1. MnSc2Si in Amm2, #38: r²SCAN site-projected magnetic moment of Mn 3.49 μ_B
2. Bi3Sr5 in P6_3/mcm, #193: r2SCAN+rVV10 Sr RMS displacement per axis at 298 K 0.131 angstrom, Bi RMS displacement per axis at 298 K 0.110 angstrom
3. Ga2PdSc2 in Amm2, #38: r²SCAN crystallographic density D_x 6.160 g/cm3, average nearest-neighbor distance ⟨d_NN⟩ 2.685 angstrom, unit cell dimension a 3.200 angstrom, lattice parameter b 4.286 angstrom, c 13.20 angstrom, average of the 9 shortest interatomic distances from the Pd site 2.768 angstrom
4. P6/mmm BaAg5(10-10) on C2/m NbAs2(001): r2SCAN+rVV10 interfacial work of separation 2.16 J m⁻², shortest film–substrate distance 2.47 angstrom, Φ(BaAg5) − Φ(NbAs2) -2.29 eV
5. Al4Pd3NiLa2 in P-4m2, #115: r²SCAN average Bader volume of La 21.9 Å^3, average Bader volume of Ni 20.8 Å^3, average Bader volume of Pd 29.1 Å^3, average Bader volume of Al 10.2 Å^3
6. Al2BiAs in I-42d, (110) surface, ending in Al over BiAs: r2SCAN+rVV10 specific surface energy 0.73 J m⁻²
7. non-crystalline SnAlOx (Sn:Al = 69:31): r2SCAN with HSE06's shift (remark: a learned potential made the glass) calculated optical band gap E_g from the Tauc plot 2.723 eV, real part of the refractive index at 633 nm 1.979
8. BiLi2Rb4Sb in Amm2, #38, uniaxial strain ε = +1.5% along [001]: PBEsol min. optical phonon freq. at Γ (imag. as negative) 43.10 1/cm
9. Sr3GeO5 in I4/mcm, #140: r²SCAN E_hull 24 meV atom⁻¹, cohesion energy 5.38 eV/atom, crystallographic density D_x 5.19 g/cm3
10. Fe2Al2Si3 in C2/m: r²SCAN V/N 13.6 Å3/atom
11. SnPdF6 in P-31c, #163: r²SCAN valence-band hole effective mass within the ab plane 20 m0, m_h* (∥ c) 20 m0
12. VPb2O4 in I4/mmm, #139: PET-OMat-S (machine-learned potential) V/N 14.4 Å3/atom
13. C5H10CuO6 in P2_1, #4: r2SCAN+rVV10 average Bader volume of Cu 10.0 Å^3, average Bader volume of H 4.4 Å^3, average Bader volume of C 6.9 Å^3, average Bader volume of O 15.3 Å^3
14. TiAl4O8 in C2/m, #12, Ti_{Al}, Wyckoff 4i, at 0.24 0 0.63 in direct coordinates: HSE06 (remark: further charges may be stable) (+1/0) charge transition level above the VBM 3.56 eV, (+1/0) charge transition level below the CBM 0.61 eV
15. Mn3Cu2O8 in C2/m, #12, absolute temperature 300 K: r2SCAN+U phonon frequency below which 50% of the heat is carried for a grain size of 100 nm 103 1/cm, phonon frequency below which 90% of the heat is carried for a grain size of 100 nm 286 1/cm
16. BeP2 in P21/c: HSE06 + spin-orbit coupling Seebeck coefficient along the maximum-conductivity direction at zero doping and T = 900 K -24 μV K⁻¹, intrinsic S at T = 900 K along the principal axis with the second-largest σ 238 μV K⁻¹, thermopower S at 900 K (undoped, direction of third-highest electrical conductivity) -385 μV K⁻¹
17. TiSc2Se4 in C2/m, #12: r²SCAN E_hull 20 meV atom⁻¹, cohesion energy 5.02 eV/atom, crystallographic density D_x 4.75 g/cm3
18. IrEuLiH6 in F-43m, #216: r²SCAN Pugh's ratio B/G 4.31, speed of sound (longitudinal) 2.98 km s⁻¹, transverse elastic wave velocity v_t 1.25 km s⁻¹, average speed of sound 1.42 km s⁻¹, Debye temperature θ_D 193 K, minimum phonon thermal conductivity 0.64 W/(m·K)
19. AgZnPS4 in I-4, at 600 K: r²SCAN lattice component of thermal conductivity (κ_l) 0.88 W/(m·K), isotopically pure κ_ph 0.88 W/(m·K), lattice thermal conductivity κ_L for 100 nm grains 0.66 W/(m·K), lattice thermal diffusivity (D_lat) 0.49 mm²/s, volumetric heat capacity at constant volume 1.79 MJ/(m³ K), mode-heat-capacity-weighted average anharmonic linewidth as a percentage of frequency 7.3
20. Ga2ZnCuSr in I-4m2, #119: r²SCAN width of the hyperbolic region 0.00 eV, average interband dielectric loss factor ε″ over the 800–2500 nm band 23
21. TaNdSr2O6 in P2_1/c, #14, absolute temperature 300 K: r²SCAN median MFP of heat-carrying phonons 16 nm, median group velocity of heat-carrying phonons 2.6 km s⁻¹, median lifetime of heat-carrying phonons 5.4 ps
22. Al2Au4MgY in R-3m, #166: r²SCAN electric field gradient V_zz at Al 1.39 ×10²¹ V/m², Al-site field-gradient asymmetry parameter 0.00, abs(C_Q) for Al 4.93 MHz, Al NQR frequency ν_NQR (highest line) 1.48 MHz
23. MnCo4Ga3 in Pmmm: PBEsol V/N 11.5 Å3/atom
24. TiPaAlO6 in P-31c, #163: r²SCAN valence-band hole effective mass within the ab plane 5.7 m0, m_h* (∥ c) 1.6 m0